At the hybrid DFT (HSE06) level, K2PtTeSe (C2/m) shows a unit cell volume of 606.8 Å³ and a number of formula units Z of 4.